Q: What does r²SCAN give for cesium bismuth oxide (CsBiO3) in No. 148?
A: The Bi–O nearest-neighbor distance is 2.13 Å and the Cs–O nearest-neighbor distance is 2.87 Å.